First-principles data

| Compound | Space group | Functional | Result |
|---|---|---|---|
| tin lead sulfide SnPbS2 | R-3m | DFT-PBEsol | unit cell volume (hexagonal axes) 296.2 Å³; number of formula units Z 3; volume per atom 24.68 Å³ |
| Ga4 P3 Sb1 | P-43m | DFT-PBEsol | unit cell volume 176.2 Å³; number of formula units Z 1; volume per atom 22.03 Å³ |
| iron osmium telluride FeOsTe4 | P2/m | DFT-r2SCAN | unit cell volume 133.8 Å³; number of atoms in the cell 6 |
| intermetallic NiCu5 | C2/m | DFT-r2SCAN | unit cell volume (12 atoms) 135.1 Å³ |
| Al3 B1 N1 P3 | Cm | DFT-r2SCAN | unit cell volume (16 atoms) 250.1 Å³ |
| CsLiCoF4 | P4/mmm | DFT-r2SCAN | unit cell volume 112.3 Å³; number of formula units Z 1; volume per atom 16.04 Å³ |
| CsCl-type LaMg | - | DFT-r2SCAN | unit cell volume 63.16 Å³; number of formula units Z 1 |
| cubic CaGeO3 perovskite | Pm-3m | TM | unit cell volume 52.97 Å³; number of atoms in the cell 5 |
| SrN6 | P21/m | DFT-r2SCAN | unit cell volume (14 atoms) 199.9 Å³ |
| Al2 Ga2 Rh3 Ru1 Ta4 | Imm2 | SevenNet-l3i5 (machine-learned potential) | unit cell volume 376.9 Å³; number of formula units Z 2 |
| C24H12 (coronene) | P2_1/c | HSE06+D3(BJ) | unit cell volume 683.4 Å³; number of formula units Z 2 |
| Ge1 In2 O7 Sn1 | Cm | DFT-PBEsol | unit cell volume 304.0 Å³; number of atoms in the cell 22 |
| hexagonal Laves phase ScRu2 | - | DFT-r2SCAN | unit cell volume 193.4 Å³; number of formula units Z 4; volume per atom 16.12 Å³ |
| trigonal tellurium | P3_121 | r2SCAN+D3(BJ) | unit cell volume 102.1 Å³; number of atoms in the cell 3 |
| Bi1 Ga1 Se2 Te1 | R3m | PBE+D3(BJ) | unit cell volume (hexagonal axes, 15 atoms) 398.9 Å³ |
| PtNi7Ge2Si6 | Pm | DFT-PBEsol | unit cell volume (16 atoms) 200.8 Å³; volume per atom 12.55 Å³ |
| intermetallic NbW2Al5 | P4/mmm | TPSS | unit cell volume (Z = 1) 123.9 Å³; volume per atom 15.49 Å³ |
| α-tin | - | r2SCAN+rVV10 | unit cell volume (8 atoms) 279.2 Å³; volume per atom 34.90 Å³ |
| Ge2BiSbTe5 | Cm | DFT-PBEsol | unit cell volume (18 atoms) 551.6 Å³; volume per atom 30.65 Å³ |
| RuRhCo2 | Cm | DFT-PBE | unit cell volume (Z = 2) 99.40 Å³; volume per atom 12.43 Å³ |
| gallium aluminum nitride GaAlN2 | P4/nmm | r2SCAN+D3(BJ) | unit cell volume (8 atoms) 70.59 Å³; volume per atom 8.824 Å³ |
| Al5 As1 N1 P3 | Cm | PET-OMat-S (machine-learned potential) | unit cell volume 375.7 Å³; number of atoms in the cell 20 |
| intermetallic MgYAu2Cd2 | P-3m1 | r2SCAN+D3(BJ)-ATM+SOC | unit cell volume (6 atoms) 124.5 Å³; volume per atom 20.75 Å³ |
| strontium zirconium niobium oxide Sr2ZrNbO6 | Pmm2 | DFT-PBEsol | unit cell volume 135.3 Å³; number of atoms in the cell 10 |
| C5H5NO3 | Pnma | SevenNet-0+D3(BJ) (machine-learned potential) | unit cell volume (56 atoms) 537.1 Å³ |
| Ge5 Si3 | Cm | GFN1-xTB (tight binding) | unit cell volume (16 atoms) 375.0 Å³ |
| S2 Te5 Zn7 | R3m | Stillinger-Weber (force field) | unit cell volume (hexagonal axes, Z = 3) 1086 Å³ |
| intermetallic CuZn2Al | Pmm2 | DFT-r2SCAN | unit cell volume 54.28 Å³; number of formula units Z 1; volume per atom 13.57 Å³ |
| Ag4 Ba4 Co1 O4 Se4 Zn1 | Cmmm | SevenNet-l3i5 (machine-learned potential) | unit cell volume 738.1 Å³; number of formula units Z 2 |
| K8 S1 Se3 | Pm-3m | PET-OMAD-S (machine-learned potential) | unit cell volume 428.6 Å³; number of atoms in the cell 12; volume per atom 35.72 Å³ |
| Y5Nb2O12 | C2/m | MACE-MPA-0 (machine-learned potential) | unit cell volume 521.7 Å³; number of atoms in the cell 38 |
| intermetallic Nb2Rh2In | I4/mmm | PET-OMat-S (machine-learned potential) | unit cell volume 172.4 Å³; number of formula units Z 2; volume per atom 17.24 Å³ |